Calculated properties

## K1 P1 Pd1 S4 [No. 140]
r²SCAN+rVV10 shifted to the HSE06 gap results
long-wavelength refractive index: 2.16
high-frequency dielectric constant ε∞: 4.65
index of refraction at 589 nm: 2.28
optical anisotropy Δn in the long-wavelength limit: 0.476
birefringence (λ = 589 nm): 0.619
energy at which direct absorption first reaches 1 per micrometre: 3.19 eV

## C4N2S2BrCl [Pnma]
r²SCAN+rVV10 results
DOS effective mass md* of the conduction band: 8.5 m0
NC (300 K): 6.2e+20 per cm³
gap to the next-higher conduction band: 0.00 eV
effective mass of a hole (m*h): 2.6 m0
density of states effective mass of holes: 2.5 m0
effective density of states in the valence band at room temperature: 1e+20 per cm³

## LaMg2Cu2 [C2/m]
DFT (r2SCAN) results
unscreened Drude plasma energy: 4.23 eV
minimum unscreened ħω_p over polarizations: 3.55 eV
lowest volume plasmon energy Ep: 11.07 eV
−ε1/ε2 at 633 nm: 0.63
solar-weighted absorptance of an optically thick sample: 33 %
daylight transmittance of a 10 nm film: 31 %

## (010)-oriented Na1 O6 Os1 Pr2 surface [No. 14], O termination above O
DFT (r2SCAN) results
remark: 4f levels left out
calculated energy gap at the surface: 0.93 eV

## Au4In2Ge [P-1]
DFT (r2SCAN) results
average Bader volume of Au: 23.0 Å3
average Bader volume of In: 19.3 Å3
average Bader volume of Ge: 17.0 Å3

## Mg14 Mn1 Ni1 O16 [No. 47], at T = 300 K
r²SCAN+U results
median MFP of heat-carrying phonons: 210 nm
v_median of heat-carrying phonons: 5.9 km/s
median lifetime of heat-carrying phonons: 37 ps

## P1 S1 Sc4 Te2 [No. 10]
DFT (r2SCAN) results
unscreened Drude plasma energy: 3.20 eV
minimum unscreened ħω_p over polarizations: 1.91 eV
lowest volume plasmon energy Ep: 17.65 eV
solar-weighted absorptance of an optically thick sample: 57 %
daylight transmittance of a 10 nm film: 46 %
hyperbolic window width: 0.55 eV

## Al2 Bi2 Cs2 O7 [No. 164]
r²SCAN + spin-orbit coupling results
valence-band spin splitting Δv: 0.00 meV
linear spin-splitting coefficient for holes: 0.00 eV Å
spin-splitting energy ΔE (CB): 0.00 meV
k-linear conduction-band spin-splitting coefficient: 0.00 eV Å

## CdZnSe2 [I-42d], Ni on Zn's site, in the growth that favours it most
r²SCAN+rVV10 with HSE06 band edges results
formation energy (charge +2, Fermi level at VBM): 0.93 eV
formation energy (charge +1, Fermi level at VBM): 0.22 eV
formation energy (charge 0, Fermi level at VBM): 0.51 eV
formation energy (charge -1, Fermi level at VBM): 2.32 eV

## Cu2 F6 Li1 [No. 136]
DFT (r2SCAN) results
maximum integrated spin magnetization within an atomic sphere: 1.07 Bohr magnetons
energy of the lowest competing magnetic order relative to the lowest altermagnetic order: -68 meV per magnetic atom

## La6 N2 Zn1 [No. 139]
r²SCAN+rVV10 results
interband contribution to ε2 at 0.5 eV: 88
interband contribution to ε2 at 0.75 eV: 48
interband contribution to ε2 at 1 eV: 30
interband contribution to ε2 at 1.25 eV: 26
interband contribution to ε2 at 1.5 eV: 24
interband contribution to ε2 at 2 eV: 11

## Ba2AgAuP2 [P-6m2]
PET-OMat-S (machine-learned potential) results
lowest zone-centre optic mode frequency (negative when imaginary): 57.30 cm-1

## Ba2 Cu1 Rh1 [No. 38]
DFT (r2SCAN) results
EFG Vzz (Rh): 6.19 ×10²¹ V/m²
ηQ(Rh): 0.91
EFG Vzz (Cu): -5.70 ×10²¹ V/m²
ηQ(Cu): 0.35
Cu NQCC (absolute value): 30.3 MHz
maximum copper nuclear quadrupole resonance (NQR) frequency: 15.5 MHz

## K1 Mg1 Na2 P4 Rb1 Zn3 [No. 8]
DFT-PBEsol results
volume per atom: 22.0 Å³ per atom

## Br1 H2 Sc1 [No. 166]
r²SCAN+rVV10 results
energy above hull (E_hull): 0.0 meV/atom
cohesive energy: 3.68 eV/atom
volumetric mass density: 4.01 g/cm^3

## alpha-MgCl2 [R-3m], +5.4% shear strain between [1-100] and [11-20]
PBEsol+D3(BJ) results
ΔE vs. the undeformed cell: 5.427 meV/atom
stress in shear: 1.542 GPa